DFT results

Formula  Symmetry  Functional  Result
Li2BaSnTe4  No. 121  r2SCAN+rVV10  enthalpy of formation -1.06 eV per atom
CoCu14In  Amm2  DFT-r2SCAN  cell volume per atom 12.0 Å^3/atom